| formula | space group | case | method | result |
|---|---|---|---|---|
| triclinic C23H14O | P-1, No. 2 | - | r2SCAN+rVV10 shifted to the HSE06 gap | refractive index n at 43° from [100] (λ = 589 nm) 1.73; 589 nm refractive index for polarization 43° off the c-axis 2.19; refractive index at 589 nm for light polarized at 23° to b 2.95 |
| tetragonal AgNb8 | I4/mmm, No. 139 | (001) in-plane biaxial strain of +1% | PET-OMat-S (machine-learned potential) | lowest optical-branch frequency at the BZ center (negative for an imaginary mode) 94.70 cm⁻¹ |
| rhombohedral Ga2Zn2Ca2Sr | R-3m, No. 166 | - | r2SCAN | real part of the dielectric constant at a wavelength of 633 nm -7.8; optical dielectric constant (imaginary part, 633 nm) 25 |
| monoclinic Th2CI3(10-1) slab | C2/m, No. 12 | - | r2SCAN+D4 | surface formation energy 0.15 J/m² |